First-principles data

Within r2SCAN+rVV10, Ge5Se2I6 (space group C2/m) is found to have an average Ge-site bond length (first coordination sphere) of 2.783 Å.